interface of LaScO3 with PbZrO3, (001) orientation, at the in-plane lattice constant of BaSnO3
functional: a dielectric-dependent hybrid + spin-orbit coupling
remark: this method failed a lab check: barrier for electrons
CBO (PbZrO3 − LaScO3): -1.769 eV